Computed values

crystal, symmetry, method, AIMD enthalpy change on melting [kJ/mol], volume change on melting [%], volume of the solid at the calculated melting point from ab initio molecular dynamics [Å³ per atom], density ρ in the molten state at the predicted melting temperature (ab initio MD) [g/cc], "liquid-phase diffusion constant ⟨D⟩ averaged over all atoms at the computed melting point, from DFT-MD [10⁻⁵ cm²/s]", liquid-phase Fermi-level DOS from first-principles molecular dynamics at the computed melting point [per eV and atom]
Sm₂Ir₃Ge₅, Ibam, "ab initio molecular dynamics (r2SCAN, at a learned potential's melting point)", 348, 10.4, 19.38, 9.63, 1.9, 0.51
Ti₅GaSn₃, P6₃/mcm, "ab initio molecular dynamics (r2SCAN, at a learned potential's melting point)", 308.7, 8.8, 19.44, 5.80, 1.6, 1.08